DFT results

Q: What does r²SCAN give for CdPd(CN)6 (Fm-3m, no. 225)?
A: The me* (DOS) is 5.3 m₀, the NC (300 K) is 3.1e+20 per cm³, the energy difference between the first and second conduction bands is 0.11 eV, the effective mass (holes) is 1.3 m₀, the density-of-states mass md* for holes is 9.5 m₀ and the Nv at 300 K is 7.3e+20 per cm³.

Task: estimate the r²SCAN result for Li3VO4·6H2O (R3, no. 146).
Answer: me* (DOS) 18 m₀, NC (300 K) 1.9e+21 per cm³, energy difference between the first and second conduction bands 0.00 eV, effective mass (holes) 29 m₀, density-of-states mass md* for holes 32 m₀ and Nv at 300 K 4.4e+21 per cm³

Q: What does r²SCAN give for Na(ClO2)F2 (Cmcm, no. 63)?
A: The me* (DOS) is 13 m₀, the NC (300 K) is 1.1e+21 per cm³, the energy difference between the first and second conduction bands is 0.00 eV, the effective mass (holes) is 2.8 m₀, the density-of-states mass md* for holes is 12 m₀ and the Nv at 300 K is 9.9e+20 per cm³.

Task: estimate the r²SCAN+rVV10 result for Fr2NaAmCl6 (Fm-3m, no. 225).
Answer: me* (DOS) 3.8 m₀, NC (300 K) 1.8e+20 per cm³, CB1–CB2 separation within the CBM spin channel 3.54 eV, energy of the opposite-spin conduction band minimum above the CBM 2.57 eV, effective mass (holes) 13 m₀ and density-of-states mass md* for holes 12 m₀

Q: What does r²SCAN give for KEuCu2F8 (I422, no. 97)?
A: The me* (DOS) is 10 m₀, the NC (300 K) is 8.3e+20 per cm³, the CB1–CB2 separation within the CBM spin channel is 4.78 eV, the energy of the opposite-spin conduction band minimum above the CBM is 1.57 eV, the effective mass (holes) is 23 m₀ and the density-of-states mass md* for holes is 20 m₀.

Task: estimate the r²SCAN result for CuGeO3 (P-1, no. 2).
Answer: me* (DOS) 6.5 m₀, NC (300 K) 4.2e+20 per cm³, CB1–CB2 separation within the CBM spin channel 0.00 eV, effective mass (holes) 19 m₀, density-of-states mass md* for holes 14 m₀ and Nv at 300 K 1.3e+21 per cm³

Q: What does r²SCAN+rVV10 give for FrPaAs2 (R-3m)?
A: The me* (DOS) is 6.6 m₀, the NC (300 K) is 4.3e+20 per cm³, the energy difference between the first and second conduction bands is 0.14 eV, the effective mass (holes) is 1.2 m₀, the density-of-states mass md* for holes is 7.1 m₀ and the Nv at 300 K is 4.8e+20 per cm³.

Q: What does r²SCAN+rVV10 give for TlAg2InBr6 (R3, no. 146)?
A: The me* (DOS) is 0.97 m₀, the NC (300 K) is 2.4e+19 per cm³, the energy difference between the first and second conduction bands is 1.51 eV, the effective mass (holes) is 1.3 m₀, the density-of-states mass md* for holes is 3.7 m₀ and the Nv at 300 K is 1.8e+20 per cm³.